formula	symmetry	theory	MLIP-relaxed volume [A^3/atom]	MLIP formation energy (MLIP-relaxed structures) [eV/atom]	MLIP energy above competing phases (MLIP-relaxed structures) [meV atom⁻¹]
NiMgAs	P6₃mc	the learned potential PET-OMATPES, at its own relaxed structure and not DFT's	15.03	-0.438	89
Bi₂AgCa	P4/nmm	the learned potential PET-MAD, at its own relaxed structure and not DFT's	27.07	-0.456	32
Al₂TeS₈	P1̄	the learned potential PET-MAD, at its own relaxed structure and not DFT's	28.23	-0.483	83